Simulation summary

Task: estimate the r2SCAN result for Pt2CuAu in C2/m.
Answer: elastic shear modulus 57.2 GPa, Young's modulus of elasticity 158 GPa, Poisson's ratio 0.38, ρ_calc 18 g cm⁻³, inverse volume compressibility 213 GPa and universal anisotropy index A^U 1.8

Task: estimate the r2SCAN result for La6In2Al in P-62m.
Answer: elastic shear modulus 14.2 GPa, Young's modulus of elasticity 38.1 GPa, Poisson's ratio 0.34, ρ_calc 5.94 g cm⁻³, inverse volume compressibility 39.6 GPa and universal anisotropy index A^U 0.24

Q: What does r2SCAN give for Fe4Co3 in I4/mmm?
A: The elastic shear modulus is 110 GPa, the Young's modulus of elasticity is 279 GPa, the Poisson's ratio is 0.27, the ρ_calc is 8.27 g cm⁻³, the inverse volume compressibility is 198 GPa and the universal anisotropy index A^U is 0.48.

Task: estimate the r2SCAN result for RhPt6Sn in P4/mmm.
Answer: elastic shear modulus 58.8 GPa, Young's modulus of elasticity 163 GPa, Poisson's ratio 0.38, ρ_calc 18.4 g cm⁻³, inverse volume compressibility 234 GPa and universal anisotropy index A^U 0.30